Simulation summary

At the DFT (PBEsol) level, Co3Ni2Rh (Amm2) shows a cell volume V (Z = 2) of 132.7 Å³.
At the DFT (PBEsol) level, CHfMoN (P3m1) shows a cell volume V (Z = 2) of 89.19 Å³.